Simulation summary

[DFT-HSE06] monoclinic K3TaO4 [C2/m]: theoretical minimum direct energy gap = 5.59 eV
[DFT-r2SCAN] rhombohedral LiCuO2 [R-3m]: theoretical minimum direct energy gap = 1.25 eV
[DFT-HSE06] CsCl-type sodium fluoride: theoretical minimum direct energy gap = 8.46 eV, density ρ = 3.10 g/cm3, E_compound − E_competing phases = 161 meV atom⁻¹ [experiment: NaF (NaCl structure, Fm-3m): band gap = 11.6 eV; NaF (villiaumite, Fm-3m): density = 2.8021 g/cm³ (X-ray)]
[DFT-HSE06] Sr3WO4F4 [P-43m]: theoretical minimum direct energy gap = 6.93 eV